Calculated properties

Compound; Method; Shortest distance across [Å]; Interface dipole [eV]
hexagonal hafnium(10-10)/rhombohedral boron subphosphide (10-11) interface; r²SCAN+rVV10; 2.29; -1.13